- Co$_4$Al$_3$Si (space group P4/mmm, #123): r2SCAN meta-GGA unscreened plasma energy of free electrons 4.60 eV, sunlight absorbed by an opaque piece 49 %, daylight through a 10 nm film 34 %, mean interband ε2 from 800 to 2500 nm 17
- LaPtAu (space group Pmma, #51): r2SCAN meta-GGA unscreened plasma energy of free electrons 3.30 eV, least unscreened plasma energy over polarisations 3.23 eV, lowest plasmon 11.36 eV, plasmonic quality −ε1/ε2 at 633 nm 0.01, sunlight absorbed by an opaque piece 47 %, daylight through a 10 nm film 35 %
- Nb8PdSi2Sb4 (space group I-42m): r2SCAN meta-GGA unscreened plasma energy of free electrons 3.05 eV, least unscreened plasma energy over polarisations 2.94 eV, lowest plasmon 19.48 eV, sunlight absorbed by an opaque piece 45 %, daylight through a 10 nm film 21 %, width of hyperbolic range 0.00 eV
- MgPd$_4$ (space group I4/m, #87): r2SCAN meta-GGA unscreened plasma energy of free electrons 3.17 eV, least unscreened plasma energy over polarisations 3.05 eV, plasmonic quality −ε1/ε2 at 633 nm 0.44, sunlight absorbed by an opaque piece 36 %, daylight through a 10 nm film 24 %, width of hyperbolic range 0.00 eV